## hexagonal Mn3Fe3Si2B [P-62m, hexagonal]
r2SCAN results
total spin moment: 15.02 μB per formula unit

## tetragonal MoCo8 [I4/mmm, tetragonal]
BEEF-vdW results
remark: doubtful
net magnetic moment: 9.27 μB/formula unit

## Y3SnB [Pm-3m]
r²SCAN+rVV10 results
total spin moment: 0.00 μB/formula unit

## Bi2PdO4 [P4/ncc]
r²SCAN+rVV10 results
magnetic moment per formula unit: 0.00 μB

## trigonal Ni2CoIn2 [P3m1, trigonal]
PBEsol results
remark: another spin order may be lower
magnetic moment: 1.41 μB/formula unit

## tetragonal Mn3CoCu2Al6 [P4/mmm, tetragonal]
LDA results
remark: another spin order may be lower
magnetic moment per formula unit: 5.94 μB

## orthorhombic Si2Te [Cmcm, orthorhombic]
r²SCANh results
total magnetic moment: 0.00 μB per formula unit

## Mo3CoPtN [P213]
r2SCAN results
total spin moment: 1.6 μB/formula unit

## HfV2C2 [R-3m]
r2SCAN results
magnetic moment: 0.00 μB/formula unit

## NiTa2Se2S3 [C2/m]
r²SCAN+rVV10 results
total magnetic moment: 0.00 μB per formula unit

## YTiPdCu [F-43m]
optB88-vdW results
remark: another spin order may be lower
magnetic moment: 0.98 μB/formula unit

## tetragonal HfW2VO8 [P-4m2, tetragonal]
optB88-vdW results
remark: another spin order may be lower
magnetic moment: 1.60 μB per formula unit

## tetragonal Ag2BeSiTe4 [I-4, tetragonal]
HSEsol results
total spin moment per formula unit: 0.00 μB

## tetragonal TmYMn2C2 [P-4m2, tetragonal]
r2SCAN results
remark: 4f moments left out
total magnetic moment: 0.00 μB/formula unit

## tetragonal Mg4TeSe2S [P-4m2, tetragonal]
r²SCAN+rVV10 results
net magnetic moment: 0.00 μB per formula unit

## tetragonal RuNiCu2 [P4/mmm, tetragonal]
revPBE results
remark: another spin order may be lower
total magnetic moment per formula unit: 1.59 μB